At the r²SCAN level, TlIrTe2 (P-3m1) shows a volume of the unit cell (Z = 1) of 111.4 Å³ and a volume per atom of 27.86 Å³.